Computed values

## Cu₃Fe₄CmO₁₂ in Im-3, No. 204
hybrid DFT (HSE06) results
calculated energy band gap: 2.08 eV

## Ag₂InS₃ in Cc, No. 9
DFT (r2SCAN) results
calculated energy band gap: 0.00 eV

## GeSSe in P2₁/c, No. 14
SCAN results
calculated energy band gap: 2.15 eV

## Ni₂SnSb in P-6m2, No. 187, (0001) biaxial strain, ε = -1.2%
DFT (r2SCAN) results
calculated energy band gap: 0.00 eV

## MnFeTi(PO₄)₃ in R3c, No. 161
hybrid DFT (HSE06) results
calculated energy band gap: 3.67 eV

## CoGa2O4 in P4122
hybrid DFT (HSE06) results
calculated energy band gap: 2.85 eV
experiment: CoGa2O4 (spinel, Fd-3m): optical gap 3.55 eV (single crystal, ellipsometry)

## FeRh₅Ga₄ in P4/mmm, No. 123
hybrid DFT (HSE06) results
calculated energy band gap: 0.00 eV

## Magnéli phase V₅O₉
hybrid DFT (HSE06) results
calculated energy band gap: 0.83 eV
experiment: band gap 0.2 eV

## B₃P₂Sb in P3m1, No. 156, (0001) biaxial strain, ε = -0.5%
PBE0 results
calculated energy band gap: 1.54 eV

## CuCo₃(PO₄)₄ in Pm, No. 6
hybrid DFT (HSE06) results
calculated energy band gap: 1.68 eV

## Pt₁₅AlSn₄ in P4/mmm, No. 123
DFT (r2SCAN) results
calculated energy band gap: 0.00 eV

## BaSr₃H₄As₄ in Imm2, No. 44
DD-r²SCANH+SOC results
calculated energy band gap: 2.09 eV

## stannite Cu2CdSiTe4 in I-42m, -4.5% biaxial strain in the (100) plane
DFT (r2SCAN) results
calculated energy band gap: 0.58 eV

## Al2TaC2 in Immm, at 3 GPa
DFT (PBEsol) results
calculated energy band gap: 0.00 eV

## PtSi3P2 in P1
DD-RSH-CAM with spin-orbit coupling results
calculated energy band gap: 0.78 eV

## Y₅Re₂O₁₂ in C2/m, No. 12
DFT (r2SCAN) results
calculated energy band gap: 0.10 eV